perovskite AlTi3N was studied in PBE, where its unit cell volume equals 70.34 Å³ and its number of atoms in the cell equals 5.
MoHfAs4 (#8) was studied in PET-OMat-S (machine-learned potential), where its unit cell volume (Z = 2) equals 221.9 Å³.
Within WC, BiLaRb2Se4 (#10) is found to have a unit cell volume (8 atoms) of 260.9 Å³.
La2SrTeO7 (#14) was studied in r2SCAN, where its unit cell volume (Z = 4) equals 633.6 Å³.
PbI2 (#160) was studied in r²SCAN+rVV10, where its unit cell volume (hexagonal axes, Z = 3) equals 374.1 Å³ and its volume per atom equals 41.57 Å³.
Within r2SCAN, MgIrPdSn (F-43m) is found to have a unit cell volume (16 atoms) of 259.5 Å³.
LiCdAs (P63mc) was studied in PBEsol, where its unit cell volume equals 120.3 Å³ and its number of formula units Z equals 2.
Within r²SCAN+SOC, epsilon1-Cu3Ge (#59) is found to have a unit cell volume (Z = 2) of 99.01 Å³.
Pd4NaCsAs4 (#123) was studied in r2SCAN, where its unit cell volume equals 224.1 Å³ and its number of formula units Z equals 1.
BaCoCO3F2 (#173) was studied in r²SCAN+U, where its unit cell volume (16 atoms) equals 201.4 Å³.
Within PBEsol, Ag5SbS4 (#36) is found to have a unit cell volume of 791.2 Å³ and a number of atoms in the cell of 40.
Within PBE, ZnSO2 (#122) is found to have a unit cell volume (32 atoms) of 498.2 Å³.
Within r2SCAN, Bi2Cd5O8 (I4/mmm) is found to have a unit cell volume (Z = 2) of 435.0 Å³ and a volume per atom of 14.50 Å³.
Al3CuPt (#164) was studied in EAM (force field) (remark: doubtful: it relaxed to a cell whose proportions differ from the given one's by over 8%), where its unit cell volume equals 158.6 Å³ and its number of formula units Z equals 2.
Within LDA, Al (Fm-3m) is found to have a unit cell volume of 63.19 Å³, a number of atoms in the cell of 4 and a volume per atom of 15.80 Å³.
Ge3Sn (P-4m2) was studied in PET-MAD-S 1.6 (machine-learned potential), where its unit cell volume equals 104.0 Å³, its number of atoms in the cell equals 4 and its volume per atom equals 25.99 Å³.
Within HSE06, TcGaLaBaO6 (#146) is found to have a unit cell volume (hexagonal axes) of 1492 Å³ and a number of formula units Z of 12.
V2ZrCrO6 (#146) was studied in r2SCAN, where its unit cell volume (hexagonal axes, Z = 3) equals 321.0 Å³ and its volume per atom equals 10.70 Å³.
Within r2SCAN, PbS (#194) is found to have a unit cell volume of 107.0 Å³, a number of formula units Z of 2 and a volume per atom of 26.75 Å³.
VRbSe2 (#70) was studied in PBEsol, where its unit cell volume (Z = 16) equals 1868 Å³ and its volume per atom equals 29.18 Å³.
Within MS-PBEl, AlB2-type CrB2 (#191) is found to have a unit cell volume of 23.65 Å³ and a number of atoms in the cell of 3.
IrRh3Tm4H6 (#229) was studied in r2SCAN, where its unit cell volume (28 atoms) equals 345.5 Å³.
Pd2Si (#139) was studied in r2SCAN, where its unit cell volume (Z = 2) equals 91.86 Å³.
Within r²SCAN+rVV10, WMoS4 (P-6m2) is found to have a unit cell volume of 108.5 Å³ and a number of formula units Z of 1.